Calculated properties

WNi4Al (F-43m); vdW-DF-cx (remark: doubtful); net magnetic moment: 0.41 μB per formula unit